DFT results

Q: What does r2SCAN give for SnLaGe [Cmcm, #63]?
A: The 11 component of the elastic stiffness tensor in Voigt notation is 118 GPa, the 12 component of the elastic stiffness tensor in Voigt notation is 49.5 GPa, the 13 component of the elastic stiffness tensor in Voigt notation is 43.1 GPa, the 22 component of the elastic stiffness tensor in Voigt notation is 83.1 GPa, the 23 component of the elastic stiffness tensor in Voigt notation is 38.5 GPa and the 33 component of the elastic stiffness tensor in Voigt notation is 118 GPa.

Q: What does r2SCAN give for Pu3BiNa4S8 [R-3m, #166]?
A: The conduction-band effective mass is 11.00 m_0.

Q: What does r2SCAN give for EuRh3C [Pm-3m]?
A: The number of 5d electrons per europium atom in filled states is 1.9, the centroid of the occupied Eu 5d PDOS (EF = 0) is -2.90 eV, the number of 4f electrons per europium atom in filled states is 6.5, the centroid of the occupied Eu 4f PDOS (EF = 0) is -0.70 eV, the number of 4d electrons per rhodium atom in filled states is 8.1 and the centroid of the occupied Rh 4d PDOS (EF = 0) is -2.49 eV.

Task: estimate the r2SCAN result for Mg2InNbN4 [Pmn21].
Answer: electronic dielectric constant 5.45, ionic permittivity 5.26, refractive index n 2.33, birefringence Δn 0.200, below-bandgap Fresnel reflectance 0.160 and electronic polarizability 15.6 Å³ per formula unit

Task: estimate the PBEsol result for Cd3Mg2Se3S2 [Cm, #8].
Answer: V/N 25.8 Å³ per atom

Task: estimate the r2SCAN result for SnNi14Ti [P4/mmm, #123].
Answer: free-carrier plasma frequency 3.07 eV, rms electron group velocity at EF 1.93 ×10⁵ m/s, bulk resistivity × electron mean free path 13.3 ×10⁻¹⁶ Ω m², minimum plasma frequency 2.73 eV, maximum Drude plasma frequency 3.23 eV and ρλ product along the best axis 12.4 ×10⁻¹⁶ Ω m²

Q: What does DD-RSH-CAM give for a magnesium substitutional on gallium (Mg_Ga) in Ga4AsP3 [P-43m, #215]?
A: The charge-state transition level (0/−) referenced to the VBM is 0.05 eV and the charge-state transition level (0/−) under the CBM is 1.91 eV.

Task: estimate the r2SCAN result for SnSi4C5 [R3m, #160].
Answer: conduction-band effective mass 0.33 m_0

Task: estimate the r2SCAN + spin-orbit coupling result for electrons in Mg3WN4 [Pmn21].
Answer: thermoelectric power at 300 K and a carrier density of 1e+18 cm⁻³ -724 μV/K, thermoelectric power at 300 K and a carrier density of 1e+19 cm⁻³ -526 μV/K, thermoelectric power at 300 K and a carrier density of 1e+20 cm⁻³ -334 μV/K and thermoelectric power at 300 K and a carrier density of 1e+21 cm⁻³ -168 μV/K

Q: What does r2SCAN + spin-orbit coupling give for holes in MoWS4 [Amm2, #38] (remark: The undoped crystal's own electrons and holes change the coefficient by 10 μV/K or more up to 10¹⁸ per cm³ at 900 K, and the second set's often at heavier doping and lower temperature too. Those values hang on the gap, and on giving electrons and holes the same relaxation time. r2SCAN usually makes a gap too narrow. HSE06 gives these bands a gap of 1.49 eV)?
A: The max. power factor/τ (Seebeck magnitude ≥ 100 μV/K, T = 900 K) is 21 ×10¹⁰ W/(m K² s).

Task: estimate the r2SCAN result for In9Au2Ba3 [Immm, #71].
Answer: ε2 at 0.5 eV excluding the intraband (Drude) term 77, ε2 at 0.75 eV excluding the intraband (Drude) term 60, ε2 at 1 eV excluding the intraband (Drude) term 40, ε2 at 1.25 eV excluding the intraband (Drude) term 33, ε2 at 1.5 eV excluding the intraband (Drude) term 26 and ε2 at 2 eV excluding the intraband (Drude) term 24

Q: What does PBEsol give for a neutral gold vacancy (V_Au) (site 2 of 3) in Cu6Au5Ni [Cmmm, #65] (calculated in a cell of 36 atoms)?
A: The density of states within about 0.4 eV of the Fermi energy is 0.379 states/eV per atom.

Task: estimate the r2SCAN result for TaNdO4 [P21/c, #14].
Answer: Ta-site Vzz 10.9 ×10²¹ V/m², EFG asymmetry parameter η at the Ta site 0.75, magnitude of CQ(Ta) 834 MHz and highest Ta NQR frequency 168 MHz

Task: estimate the r2SCAN result for Co2FeGa [Fm-3m].
Answer: total magnetic moment per atom 1.29 μB/atom
Measurements on it find a saturation moment per atom of 1.29 μB (at 4.2 or 5 K).

Q: What does r2SCAN+U give for Co3Cs2F8 [C2/m, #12]?
A: The E_hull is 44 meV/atom and the mass per unit volume is 4.27 g/cm3.

Q: What does r2SCAN give for CaGeF4 [Amm2, #38]?
A: The closest Ge–F contact distance is 2.10 angstrom and the closest Ca–F contact distance is 2.39 angstrom.